DFT results

We ran r2SCAN on indium titanate (space group Cmcm, #63) and found that its modulus of rigidity (G) is 54.9 GPa, its modulus of elasticity is 149 GPa, its Poisson's ratio (μ) is 0.35, its density is 5.56 g/cm3, its bulk modulus is 169 GPa and its universal anisotropy index A^U is 0.90. Experimentally, In2TiO5 (Pnma) has a density of 6280 kg/m³.

We ran PBEsol on BaIn2La (space group P4/mmm, #123) and found that its elastic constant C13 is 31.78 GPa, its elastic constant C33 is 52.68 GPa, its elastic constant C44 is 28.62 GPa, its Poisson's ratio from the Hill-averaged bulk and shear moduli is 0.286, its polycrystalline longitudinal sound velocity is 3.111 km/s and its v_t (polycrystal) is 1.704 km/s.

When O12P3SbZr (space group R3c, #161) is calculated with r2SCAN, the average Bader charge of Zr is 2.84 e, the average Bader charge of Sb is 3.31 e, the average Bader charge of P is 3.92 e and the average Bader charge of O is -1.49 e.

When AmP (space group Fm-3m) is calculated with r2SCAN, the unsigned on-site spin magnetic moment (Am, w/ SOC) is 5.72 μB, the unsigned on-site spin magnetic moment (P, w/ SOC) is 0.26 μB and the net spin magnetisation including spin-orbit coupling is 5.85 μB per formula unit.

We ran HSE06+SOC on positive charge carriers (holes) in Ba2BiPZn (space group P21/m, #11) and found that its peak relaxation-time-normalized power factor at 300 K is 3.4 ×10¹⁰ W/(m K² s), its peak relaxation-time-normalized power factor at 600 K is 11 ×10¹⁰ W/(m K² s) and its peak relaxation-time-normalized power factor at 900 K is 17 ×10¹⁰ W/(m K² s).

When GaPdRuZr (space group I-4m2, #119) is calculated with r2SCAN, the intensity reflection coefficient at 450 nm is 50 %, the intensity reflection coefficient at 550 nm is 53 %, the intensity reflection coefficient at 633 nm is 49 % and the intensity reflection coefficient at 650 nm is 50 %.

When AlBS4Zn (space group I-4, #82) is calculated with AFQMC on cohesion (with the RPA's size correction), the AFQMC cohesive energy is 4.23 eV atom⁻¹ and the fraction of the cohesive energy due to electron correlation is 35 %.

When AlSc2Zn (space group Fm-3m, #225) is calculated with rVV10, the mean density of states in a window of roughly ±0.2 eV centred on E_F is 0.649 states/eV per atom and the mean Fermi velocity ⟨v_F⟩ is 3.275 10⁵ m/s.

We ran r2SCAN+rVV10 with HSE06 band edges on Fm-3m PbSe(111) on Pmn21 Ag3AsS4(010) and found that its band offset VBM(film) − VBM(substrate) is 1.54 eV.

When a V_{Mg} center in olivine magnesium orthogermanate (position 4a, x/a = 0, y/b = 0, z/c = 0) is calculated with r2SCAN with HSE06 band edges, the no. of unpaired e⁻ (charge -1) is 1 and the no. of unpaired e⁻ (charge -2) is 0.00.

When Al4LiMg (space group F-43m, #216) is calculated with MACE-MPA-0 (machine-learned potential), the polycrystalline longitudinal sound velocity is 6.368 km/s, the v_t (polycrystal) is 3.436 km/s and the Debye temperature (elastic) is 430.8 K.

When Ag2AsSSe2 (space group Cmc21, #36) is calculated with r2SCAN+rVV10, the imaginary part of the interband dielectric function at 3 eV is 8.2 and the imaginary part of the interband dielectric function at 5 eV is 5.8.